First-principles data

formula; space group; functional; result
orthorhombic BaAg2GeSi; Fmm2; PET-OMAD-S (machine-learned potential); "unit cell volume 430.1 Å³; number of atoms in the cell 20; volume per atom 21.50 Å³"
α-Rh2O3; -; MACE-MPA-0+D3(BJ) (machine-learned potential); "unit cell volume (hexagonal axes) 322.3 Å³; number of atoms in the cell 30; volume per atom 10.74 Å³"
orthorhombic ordered ZnS0.5Se0.25Te0.25; Amm2; PBEsol+D3(BJ); "unit cell volume 341.6 Å³; number of atoms in the cell 16"
monoclinic ordered ZnIn1.5Ga0.5Te4; C2; PET-MAD-S 1.6 (machine-learned potential); "unit cell volume 929.7 Å³; number of atoms in the cell 28; volume per atom 33.20 Å³"